{"formula": "Zn3Pt4YSr2", "sg": "P-4m2", "xc": "r2SCAN", "interband ε2 (3 eV)": 9.2, "interband ε2 (5 eV)": 5.9}